Simulation summary

NaLuRuH₆ (F-43m, #216) by mBEEF => enthalpy of formation -0.51 eV per atom
Sr₂H₂O₂ClBr (P3m1, #156) by PBEsol => enthalpy of formation -2.16 eV per atom